First-principles data

ScZrAl4 in F-43m was studied in LDA, where its ΔH_f equals -0.53 eV atom⁻¹.
SrTeBr6 in C2/m was studied in r²SCAN+rVV10, where its mean Sr Bader volume equals 19.9 Å³, its mean Te Bader volume equals 19.4 Å³ and its mean Br Bader volume equals 39.5 Å³.
Within r²SCAN+rVV10, the Hf(0001)/SiC(11−20) (4H type) interface (remark: this method failed its lab check) is found to have an interfacial cleavage energy of 4.32 J/m², a metal–substrate work of adhesion W_a (not exceeding 2σ_metal) of 4.32 J/m² and a Young's contact angle of 6 degrees.
C14H15NO2S in P-1 was studied in r²SCAN+rVV10, where its electron effective mass m_e* at 16° to [11−1] equals 6.5 m_e, its effective electron mass along a direction 12° from [010] equals 11 m_e and its electron effective mass m_e* at 18° to [101] equals 29 m_e.